DFT results

| Crystal | Symmetry | Theory | Result | expt. |
|---|---|---|---|---|
| TaFe2B2 | P2_1/m, #11 | r²SCAN | E_above_hull 145 meV/atom; cohesive energy E_c 6.29 eV/atom; Fermi-level density of states 0.47 per eV per atom; γ_bare 5.50 mJ/(mol K²); density ρ 10.52 g/cc; energy of formation including the spin-orbit interaction -0.354 eV/atom | - |
| nickel cobalt sulphide (NiCo2S4) | P4_122, #91 | r²SCAN | E_above_hull 39 meV/atom; cohesive energy E_c 4.20 eV/atom; Fermi-level density of states 0.41 per eV per atom; γ_bare 6.79 mJ/(mol K²); density ρ 4.79 g/cc | - |
| ZrCo2Zn20 | Fd-3m, #227 | r²SCAN | E_above_hull 0.0 meV/atom; cohesive energy E_c 2.10 eV/atom; Fermi-level density of states 0.27 per eV per atom; γ_bare 14.5 mJ/(mol K²); density ρ 7.84 g/cc | Sommerfeld coefficient = 24.8 mJ/(mol K²) (CeCr2Al20 type, single crystal, adiabatic heat-pulse calorimetry) |
| Ba3Mg2In7 | R-3m | r²SCAN | E_above_hull 60 meV/atom; cohesive energy E_c 2.68 eV/atom; Fermi-level density of states 0.43 per eV per atom; γ_bare 12.2 mJ/(mol K²); density ρ 5.93 g/cc | - |
| V5B2As | I4/mcm, #140 | r²SCAN | E_above_hull 0.0 meV/atom; cohesive energy E_c 5.60 eV/atom; Fermi-level density of states 0.33 per eV per atom; γ_bare 6.16 mJ/(mol K²); density ρ 6.51 g/cc | - |
| Ir3Sn7 | Im-3m, #229 | r²SCAN | E_above_hull 23 meV/atom; cohesive energy E_c 4.67 eV/atom; Fermi-level density of states 0.09 per eV per atom; γ_bare 2.1 mJ/(mol K²); density ρ 11.15 g/cc; energy of formation including the spin-orbit interaction -0.227 eV/atom | - |
| Hf3Mn4Si4 | Immm, #71 | r²SCAN | E_above_hull 49 meV/atom; cohesive energy E_c 5.22 eV/atom; Fermi-level density of states 0.40 per eV per atom; γ_bare 10.3 mJ/(mol K²); density ρ 8.67 g/cc; energy of formation including the spin-orbit interaction -0.609 eV/atom | - |
| K2Sc2Bi2S | I4/mmm, #139 | r2SCAN+rVV10 | E_above_hull 0.0 meV/atom; cohesive energy E_c 3.79 eV/atom; Fermi-level density of states 0.18 per eV per atom; γ_bare 2.87 mJ/(mol K²); density ρ 4.74 g/cc; energy of formation including the spin-orbit interaction -1.147 eV/atom | - |